DFT results

formula  symmetry  method  spin moment of Mo [μB]
Mo4GaS8  F-43m, No. 216  BLYP  0.17